Computed values

Task: estimate the r2SCAN result for Fe3NiAl4 in P4/mmm, No. 123.
Answer: density of states at the Fermi level 0.30 per eV per atom